AgCu$_{2}$S$_{4}$Sb (#121) was studied in r2SCAN, where its free path beyond which half of the heat is carried at 300 K by the Boltzmann equation in r2SCAN equals 21.4 nm and its share of the heat-carrying phonons' scattering that is by four-phonon collisions at 300 K by the Boltzmann equation in r2SCAN equals 30.7 %.
Within r2SCAN, Bi$_{6}$IrO$_{12}$ (#148) is found to have a free path beyond which half of the heat is carried at 300 K by the Boltzmann equation in r2SCAN of 15.7 nm and a share of the heat-carrying phonons' scattering that is by four-phonon collisions at 300 K by the Boltzmann equation in r2SCAN of 13.4 %.
F$_{6}$NiTi (#148) was studied in r2SCAN, where its free path beyond which half of the heat is carried at 300 K by the Boltzmann equation in r2SCAN equals 14.7 nm and its share of the heat-carrying phonons' scattering that is by four-phonon collisions at 300 K by the Boltzmann equation in r2SCAN equals 13.0 %.
AlNSc$_{2}$ (#15) was studied in r2SCAN, where its free path beyond which half of the heat is carried at 300 K by the Boltzmann equation in r2SCAN equals 36.7 nm and its share of the heat-carrying phonons' scattering that is by four-phonon collisions at 300 K by the Boltzmann equation in r2SCAN equals 8.0 %.
Within r2SCAN, Tb2CTe (P63/mmc, no. 194) is found to have a free path beyond which half of the heat is carried at 300 K by the Boltzmann equation in r2SCAN of 14.6 nm and a share of the heat-carrying phonons' scattering that is by four-phonon collisions at 300 K by the Boltzmann equation in r2SCAN of 12.0 %.
Rb2CuPd2S4 (Fmmm) was studied in r2SCAN+rVV10, where its free path beyond which half of the heat is carried at 300 K by the Boltzmann equation in r2SCAN equals 7.3 nm and its share of the heat-carrying phonons' scattering that is by four-phonon collisions at 300 K by the Boltzmann equation in r2SCAN equals 17.0 %.
Within r2SCAN+rVV10, AuSbTe (#2) is found to have a free path beyond which half of the heat is carried at 300 K by the Boltzmann equation in r2SCAN of 30.3 nm and a share of the heat-carrying phonons' scattering that is by four-phonon collisions at 300 K by the Boltzmann equation in r2SCAN of 17.4 %.